First-principles data

NbAs (space group I41md, No. 109)
functional: HSE06, intrinsic part, bands filled at 300 K
spin Hall conductivity (HSE06): -152 ħ/e S/cm
collinear spin Hall conductivity from HSE06 with spins parallel to the spin current: 18 ħ/e S/cm